Calculated properties

Compound; Symmetry; Method; Remark; Harmonic average of the effective mass of holes over crystal directions [m_0]
rhombohedral CSbO3; R-3m; r²SCAN+D3(BJ); doubtful; 0.992
NaCaTlSi; F-43m; EV93; doubtful; 0.113